DFT results

Formula & Space group & Theory & Computed least direct gap [eV] & Computed band gap with spin-orbit coupling [eV] \\
\hline
Li$_3$Mg(CO$_3$)(PO$_4$) & P2$_1$ & HSE & 7.49 & 7.49 \\